First-principles data

## CoCuGa3 (P-3m1)
r2SCAN meta-GGA results
total magnetic moment per formula unit: 0.00 μB